First-principles data

formula; space group; functional; remark; net magnetic moment per formula unit [μB]
mitrofanovite Pt3Te4; -; optB86b-vdW; -; 0.00
KBiScRuO6; R3; HSE06; -; 0.00
Co3Ce2P2N2; I4/mmm; r²SCAN+rVV10; -; 1.00
Ni3P; Pnma; r²SCAN+rVV10; -; 0.00
cassiterite (tin dioxide); -; r2SCAN; -; 0.00
Li7NH4; I4/mmm; r2SCAN; -; 0.00
InI2; Pnna; HSEsol; -; 0.00
Zr2PS2; R-3m; r2SCAN; -; 0.00
Nb2TaCrN4; R-3m; LDA; another spin order may be lower; 2.12
NbInBiTe5; P3; r²SCAN+rVV10; the magnetic order is undecided; 1.13
B2AsP; Pna21; r2SCAN; -; 0.00
InScOBr2; Pmmn; r²SCAN+rVV10; -; 0.00